As$_{4}$MgSi$_{2}$Zn (space group I$\bar{4}$), (101) surface plane | r2SCAN meta-GGA | surface energy: 0.78 J/m2
B$_{2}$C$_{2}$Sr (space group P4/mbm), (100) surface plane, 5.4-Å-thick slab | HSE06 hybrid DFT | theoretical band gap: 2.21 eV
AsCrFe (space group P$\bar{6}$2m) | r2SCAN meta-GGA | states at the Fermi level per eV per atom of its element (Cr 3d): 0.51 | states at the Fermi level per eV per atom of its element (Fe 3d): 1.19 | states at the Fermi level per eV per atom of its element (As 4s): 0.012 | states at the Fermi level per eV per atom of its element (As 4p): 0.20
Ga$_{4}$HgSb$_{4}$Te (space group R3m), (11$\bar{2}$0) surface plane | r2SCAN meta-GGA (remark: on (11−20), S next to Ga, H to Sb) | barrier to splitting adsorbed H2S in r2SCAN: 0.36 eV | transition-state energy for splitting H2S in r2SCAN: -0.27 eV | energy of H2S's fragments side by side in r2SCAN: -0.66 eV
In2SiO5 (space group Pnnm) | r2SCAN meta-GGA | lattice thermal conductivity along a at 300 K by the Boltzmann equation in r2SCAN: 4.64 W/(m K) | lattice thermal conductivity along b at 300 K by the Boltzmann equation in r2SCAN: 7.03 W/(m K) | lattice thermal conductivity along c at 300 K by the Boltzmann equation in r2SCAN: 7.40 W/(m K) | free path beyond which half of the heat is carried at 300 K by the Boltzmann equation in r2SCAN: 62.2 nm | mean lattice thermal conductivity with one isotope of each element at 300 K by the Boltzmann equation in r2SCAN: 6.39 W/(m K) | share of the heat-carrying phonons' scattering that is by four-phonon collisions at 300 K by the Boltzmann equation in r2SCAN: 7.2 %
thorium oxyselenide (001)/tetragonal barium titanate (100) interface | r2SCAN+rVV10 | work of separation: 0.677 J/m² | shortest distance across: 2.78 Å | interface dipole: -0.856 eV
Mg14FeCrO16 (space group Pmmm) | r2SCAN+U | formation energy: -2.85 eV/atom
Se$_{3}$Ti$_{2}$ (space group R$\bar{3}$c), (11$\bar{2}$0) surface plane, 12.5-Å-thick slab | DFT (PBEsol) | theoretical band gap: 0.00 eV
LaMgSiH (space group P4/nmm) | r2SCAN meta-GGA | reflectance (450 nm): 55 % | reflectance (550 nm): 51 % | reflectance (633 nm): 52 % | reflectance (650 nm): 51 %
Ta2RuPt (space group I4/mmm) | r2SCAN meta-GGA | interband ε2 (0.5 eV): 88 | interband ε2 (0.75 eV): 52 | interband ε2 (1 eV): 27 | interband ε2 (1.25 eV): 15 | interband ε2 (1.5 eV): 14 | interband ε2 (2 eV): 22
Al$_{2}$La$_{5}$Ru$_{3}$ (space group I2$_{1}$3) | r2SCAN meta-GGA | electron phonon coupling lambda: 0.66 | three lowest branches share of lambda: 12 % | superconducting temperature: 2.2 K | superconducting temperature anisotropic: 2.2 K | superconducting temperature by McMillan's formula: 2.4 K | superconducting temperature by Allen and Dynes formula: 2.5 K
BaO$_{4}$Te (space group P2$_{1}$/c), electron carriers | HSE06+SOC | Seebeck coefficient at 900 K (doping 1e+18 per cm³): -565 μV/K | Seebeck coefficient at 900 K (doping 1e+19 per cm³): -368 μV/K | Seebeck coefficient at 900 K (doping 1e+20 per cm³): -180 μV/K | Seebeck coefficient at 900 K (doping 1e+21 per cm³): -51 μV/K
NaBa2IO6 (space group Fm-3m) | r2SCAN meta-GGA | energy above hull: 0.0 meV/atom | cohesive energy: 4.35 eV/atom | density: 5.95 g/cm³ | formation energy with spin-orbit coupling: -1.995 eV/atom
Li2CdSn (space group F-43m), electrons | r2SCAN+SOC (remark: The undoped crystal's own electrons and holes change the coefficient by 10 μV/K or more up to 10²⁰ per cm³ at 300 K, up to 10²⁰ at 600 K and up to 10²¹ at 900 K, and the second set's often at heavier doping and lower temperature too. Those values, of which some even have their sign reversed, hang on the overlap, and on giving electrons and holes the same relaxation time. r2SCAN can close a real gap. HSE06 gives these bands no gap) | Seebeck coefficient at 300 K (doping 1e+18 per cm³): 22 μV/K | Seebeck coefficient at 300 K (doping 1e+19 per cm³): 19 μV/K | Seebeck coefficient at 300 K (doping 1e+20 per cm³): -12 μV/K | Seebeck coefficient at 300 K (doping 1e+21 per cm³): -63 μV/K
Ca$_{2}$HoZn$_{3}$ (space group P4/mmm) | r2SCAN meta-GGA | bulk modulus: 45 GPa
F$_{6}$KTc (space group Fm$\bar{3}$m) | r2SCAN meta-GGA | formation energy: -2.58 eV/atom